First-principles data

| Crystal | Space group | Theory | Result |
|---|---|---|---|
| tetragonal Hf2NbIr | P4/mmm | r2SCAN | quadrupole coupling size (Nb) 63.1 MHz; highest NQR line (Nb) 10.5 MHz |
| ZrCoGa5 | P4/mmm | r2SCAN | quadrupole coupling size (Co) 4.07 MHz; highest NQR line (Co) 0.872 MHz |